TlBa₂PuF₈ (I4̄m2) / r²SCAN+U / EFG tensor eigenvalue Vzz for Tl -3.14 ×10²¹ V/m² / EFG asymmetry (Tl) 0.01 / EFG tensor eigenvalue Vzz for F 2.59 ×10²¹ V/m² / EFG asymmetry (F) 0.23
vertical WSeS/WSe₂ heterostructure of monolayers / HSE06 with r²SCAN's spin-orbit shift / computed Eg(WSe₂) 1.720 eV / computed Eg(WSeS) 1.904 eV